DFT results

Calculations on Sr5Mg4 (space group C2/m) with r²SCAN yield an energy above the convex hull of 89 meV per atom, a cohesive energy E$_{c}$ of 1.74 eV/atom and a mass per unit volume of 2.36 g/cm^3.
Calculations on BiNaO$_{2}$ (space group C2/c) with r²SCAN yield an energy above the convex hull of 0.0 meV per atom, a cohesive energy E$_{c}$ of 3.74 eV/atom, a mass per unit volume of 7.07 g/cm^3 and a heat of formation with spin-orbit effects included of -1.385 eV/atom.
Calculations on VBiTlBr$_{6}$ (space group P$\bar{3}$1c) with r²SCAN+U+rVV10 yield an energy above the convex hull of 42 meV per atom, a mass per unit volume of 5.11 g/cm^3 and a heat of formation with spin-orbit effects included of -0.892 eV/atom.
With r²SCAN, we obtain for ZnIn$_{2}$S$_{4}$ (indium zinc sulfide) (space group I$\bar{4}$2m) an energy above the convex hull of 11 meV per atom, a cohesive energy E$_{c}$ of 3.40 eV/atom and a mass per unit volume of 4.13 g/cm^3. In the lab, ZnIn2S4 ((III)a layered polytype, R3m) shows a density of 4.38 g/cm³.
With r²SCAN, we obtain for hurlbutite (CaBe$_{2}$P$_{2}$O$_{8}$) an energy above the convex hull of 0.0 meV per atom, a cohesive energy E$_{c}$ of 5.92 eV/atom and a mass per unit volume of 2.90 g/cm^3. When it is measured, the density is 2.899 g/cm³ (hurlbutite, single crystal, from X-ray cell).
Calculations on USc$_{2}$Tl$_{2}$Te$_{6}$ (space group C2/m) with r²SCAN+rVV10 yield an energy above the convex hull of 36 meV per atom, a cohesive energy E$_{c}$ of 4.14 eV/atom, a mass per unit volume of 6.57 g/cm^3 and a heat of formation with spin-orbit effects included of -1.005 eV/atom.
With r²SCAN+rVV10, we obtain for LaKSiTe$_{4}$ (space group P2$_{1}$) an energy above the convex hull of 0.0 meV per atom, a cohesive energy E$_{c}$ of 3.91 eV/atom, a mass per unit volume of 4.77 g/cm^3 and a heat of formation with spin-orbit effects included of -1.047 eV/atom.
With r²SCAN, we obtain for Cu3NbSe2S2 (space group Cmm2) an energy above the convex hull of 0.0 meV per atom, a cohesive energy E$_{c}$ of 4.30 eV/atom and a mass per unit volume of 4.85 g/cm^3.
Calculations on K$_{4}$Cu$_{3}$H$_{2}$As$_{4}$O$_{16}$ (space group P2$_{1}$/c) with r²SCAN yield an energy above the convex hull of 0.0 meV per atom, a cohesive energy E$_{c}$ of 4.09 eV/atom and a mass per unit volume of 3.73 g/cm^3.
With r²SCAN+rVV10, we obtain for Na3LiU2Te6 (space group C2/m) an energy above the convex hull of 11 meV per atom, a cohesive energy E$_{c}$ of 3.78 eV/atom, a mass per unit volume of 5.88 g/cm^3 and a heat of formation with spin-orbit effects included of -1.109 eV/atom.
Calculations on NbCu$_{2}$TlS$_{4}$ (space group Ama2) with r²SCAN yield an energy above the convex hull of 0.0 meV per atom, a cohesive energy E$_{c}$ of 4.27 eV/atom, a mass per unit volume of 4.90 g/cm^3 and a heat of formation with spin-orbit effects included of -0.731 eV/atom.
With r²SCAN, we obtain for KLi2PbF8 (space group P-1) an energy above the convex hull of 52 meV per atom, a cohesive energy E$_{c}$ of 3.61 eV/atom, a mass per unit volume of 3.99 g/cm^3 and a heat of formation with spin-orbit effects included of -2.427 eV/atom.